Calculated properties

Task: estimate the r²SCAN+rVV10 result for Sn2O4Se (space group P2/m).
Answer: unit cell volume (77 atoms) 1098 Å³ and volume per atom 14.26 Å³

Task: estimate the r²SCAN result for rhombohedral Al4InP5 (space group R3m).
Answer: unit cell volume (hexagonal axes) 645.6 Å³ and number of formula units Z 3

Q: What does PBEsol give for rhombohedral InRh2Fe (space group R-3m) (remark: not the ground state)?
A: The unit cell volume (hexagonal axes, Z = 3) is 175.9 Å³.

Q: What does r²SCAN+U give for rhombohedral Cr2LiSbO6 (space group R3)?
A: The unit cell volume (hexagonal axes) is 308.4 Å³ and the number of atoms in the cell is 30.

Task: estimate the PET-OMAD-S (machine-learned potential) result for monoclinic Sn2CdBaTe4 (space group P2/m).
Answer: unit cell volume 264.6 Å³ and number of atoms in the cell 8

Task: estimate the PBEsol result for cubic copper monobromide (CuBr) (space group Fm-3m).
Answer: unit cell volume 147.4 Å³ and number of formula units Z 4

Q: What does vdW-DF give for Sc3HfAg4 (space group P4/mmm)?
A: The unit cell volume (Z = 1) is 165.4 Å³.

Task: estimate the r²SCAN+rVV10 result for rhombohedral silver(I) triflate (AgCSO3F3) (space group R-3).
Answer: unit cell volume (hexagonal axes, Z = 6) 746.3 Å³

Q: What does r²SCAN+rVV10 give for hexagonal CoRe3 (space group P6_3/mmc)?
A: The unit cell volume (8 atoms) is 107.3 Å³.

Q: What does PET-OMat-S+D3(BJ) (machine-learned potential) give for scheelite-type lutetium vanadate?
A: The unit cell volume (24 atoms) is 272.1 Å³.

Q: What does r²SCAN give for Sc6Fe16Ga7Ge (space group Fm-3m)?
A: The unit cell volume (120 atoms) is 1777 Å³.

Q: What does r²SCAN+rVV10 give for trigonal Pt3Se2 (space group P-3m1)?
A: The unit cell volume is 130.8 Å³ and the number of formula units Z is 1.

Q: What does r²SCAN+U give for tetragonal TiZnMg30O32 (space group P4/mmm)?
A: The unit cell volume is 599.7 Å³, the number of formula units Z is 1 and the volume per atom is 9.370 Å³.

Task: estimate the r²SCAN result for monoclinic GaAl2Zr6C3 (space group C2/m).
Answer: unit cell volume 412.0 Å³ and number of formula units Z 2

Q: What does r²SCAN give for monoclinic MoNbSr2O6 (space group P2_1/c)?
A: The unit cell volume is 259.4 Å³, the number of formula units Z is 2 and the volume per atom is 12.97 Å³.

Task: estimate the PBEsol result for tetragonal Tl4HgCd3Cl4 (space group I-42m).
Answer: unit cell volume 668.5 Å³ and number of formula units Z 2

Q: What does PBEsol give for orthorhombic gadolinium sesquitelluride (Gd2Te3) (space group Pnma)?
A: The unit cell volume (Z = 4) is 593.0 Å³.

Task: estimate the optB86b-vdW result for LiH2SeI (space group P21).
Answer: unit cell volume 231.1 Å³ and number of atoms in the cell 10

Q: What does SevenNet-l3i5 (machine-learned potential) give for NiAg2SnTe4 (space group I-42m)?
A: The unit cell volume is 490.2 Å³ and the number of formula units Z is 2.

Task: estimate the SevenNet-l3i5 (machine-learned potential) result for CsHgNO3Cl2 (space group P63/mmc).
Answer: unit cell volume 372.0 Å³ and number of formula units Z 2

Q: What does MACE-MPA-0 (machine-learned potential) give for orthorhombic TlRb2NO4 (space group Imm2)?
A: The unit cell volume is 308.1 Å³ and the number of atoms in the cell is 16.

Task: estimate the r²SCAN result for triclinic NaNdS2O8 (space group P-1).
Answer: unit cell volume 306.7 Å³ and number of formula units Z 2

Q: What does r²SCAN+U give for trigonal MnZnO2 (space group P3m1)?
A: The unit cell volume (Z = 2) is 100.3 Å³.

Q: What does PBEsol give for monoclinic CuAgZr4 (space group C2/m)?
A: The unit cell volume (Z = 2) is 236.2 Å³.